Simulation summary

| compound | symmetry | method | electronic density of states at the Fermi level N(EF) [per eV per atom] |
|---|---|---|---|
| PdAu2Bi | P4/mmm | r2SCAN | 0.36 |